Within DFT (r2SCAN), V6PtAs (Pm-3) is found to have a paramagnetic Curie–Weiss temperature of 31 K.
Within DFT (r2SCAN), SrPdZn (Pnma) is found to have a pressure derivative of the highest mode frequency of 4.5 cm-1/GPa, a mode gamma of the highest-energy phonon of 1.60, a smallest Gruneisen parameter of phonon modes at 50 cm-1 and above of 0.2 and a bulk modulus of 58 GPa.
BaNd2BeO5 (P21/c) was studied in DFT (r2SCAN), where its splitting of the top two valence bands equals 0.02 eV.
Within r2SCAN+rVV10, NiMnFeSe3 (P21/m) is found to have a Ni 3d projected DOS at the Fermi level (states/eV per Ni atom) of 0.94, a Mn 3d projected DOS at the Fermi level (states/eV per Mn atom) of 0.22, a Fe 3d projected DOS at the Fermi level (states/eV per Fe atom) of 0.79 and a Se 4p projected DOS at the Fermi level (states/eV per Se atom) of 0.35.
Within hybrid DFT (HSE06), La2Mn2Se5 (Ima2) is found to have a calculated direct band gap of 1.77 eV.
Within DFT (r2SCAN), a random alloy of LaCu0.625Al0.375O3 (R-3c) (remark: The cell didn't keep the structure that is given, since the atoms of one kind of site moved 0.09 Å together, so its values are those of a distorted form) is found to have an alloy mixing energy E_mix of 22.6 meV atom⁻¹, a solid-solution interaction parameter W of 0.482 eV per shared site, a total spin moment per atom of 0.00 μ_B/atom, a mass density of 6.96 g/cm3 and a volume expansion relative to Vegard's rule of 0.3 %.
La4O3N2 (C2/m) was studied in DFT (r2SCAN), where its elastic constant C46 equals 9.2 GPa.
Within r2SCAN+U+rVV10, TlCaTiBr6 (C2/c) is found to have a ΔEf of -1.59 eV per atom.
Ba3Pt4Al4 (Cmcm) was studied in DFT (r2SCAN), where its average vibrational frequency of the barium atoms equals 73 cm⁻¹, its average vibrational frequency of the platinum atoms equals 81 cm⁻¹ and its average vibrational frequency of the aluminum atoms equals 264 cm⁻¹.
Rb4CdBr6 (R-3c) was studied in r2SCAN+rVV10, where its elastic shear modulus equals 9.5 GPa, its E equals 24.1 GPa, its lateral contraction ratio ν equals 0.26, its mass density equals 3.98 g/cm3, its bulk modulus under hydrostatic loading equals 16.9 GPa and its AU equals 0.10.
Within DFT (r2SCAN), K3AgCO3 (P63/mmc) is found to have a V/N of 26.7 Å^3/atom.
P-type conduction in TiSb2 (I4/mcm) was studied in r2SCAN + SOC (remark: The undoped crystal's own electrons and holes change the coefficient by 10 μV/K or more up to 10²¹ per cm³ at 300 K, up to 10²¹ at 600 K and up to 10²¹ at 900 K, and the second set's often at heavier doping and lower temperature too. Those values, of which some even have their sign reversed, hang on the overlap, and on giving electrons and holes the same relaxation time. HSE06 gives these bands no gap), where its S (900 K, doping 1e+18 cm⁻³) equals -14 μV/K, its S (900 K, doping 1e+19 cm⁻³) equals -13 μV/K, its S (900 K, doping 1e+20 cm⁻³) equals -8 μV/K and its S (900 K, doping 1e+21 cm⁻³) equals 52 μV/K.